{"compound": "KCu8Se8", "space_group": "Cmmm", "method": "r²SCAN", "magnetic moment [μB per atom]": 0.00}
{"compound": "cesium tetraiodogallate", "space_group": "I-4", "method": "r²SCAN+rVV10", "magnetic moment [μB per atom]": 0.00}
{"compound": "ilmenite-type cobalt titanate", "method": "r²SCAN+rVV10", "magnetic moment [μB per atom]": 0.00}
{"compound": "Mo2S4V", "space_group": "P-1", "method": "r²SCAN", "magnetic moment [μB per atom]": 0.00}
{"compound": "K2PtTe", "space_group": "Cmcm", "method": "r²SCAN+rVV10", "magnetic moment [μB per atom]": 0.00}
{"compound": "ditantalum nitride", "space_group": "Pnnm", "method": "r²SCAN", "magnetic moment [μB per atom]": 0.00}
{"compound": "sodium chromate", "space_group": "R-3", "method": "r²SCAN", "magnetic moment [μB per atom]": 0.00}
{"compound": "Ba2BrN", "space_group": "R-3m", "method": "r²SCAN+rVV10", "magnetic moment [μB per atom]": 0.00}
{"compound": "C4CuTi2W3", "space_group": "P-6m2", "method": "r²SCAN", "magnetic moment [μB per atom]": 0.00}
{"compound": "Ag2EuTe4Tl", "space_group": "P4mm", "method": "r²SCAN+rVV10", "remark": "the magnetic order is undecided", "magnetic moment [μB per atom]": 0.86}
{"compound": "BiHf2NaO6", "space_group": "R3", "method": "HSE06", "magnetic moment [μB per atom]": 0.00}
{"compound": "BaIn4Yb", "space_group": "P-6m2", "method": "PBE", "magnetic moment [μB per atom]": 0.00}
{"compound": "Ba2PdO3", "space_group": "Immm", "method": "HSE06", "magnetic moment [μB per atom]": 0.00}
{"compound": "BaRb4S3", "space_group": "Cmcm", "method": "r²SCAN+rVV10", "magnetic moment [μB per atom]": 0.00}
{"compound": "Co3Cs3FeO8", "space_group": "P-4", "method": "r²SCAN+U", "magnetic moment [μB per atom]": 0.13}
{"compound": "BeGaGeNi2", "space_group": "P3m1", "method": "PBEsol", "magnetic moment [μB per atom]": 0.00}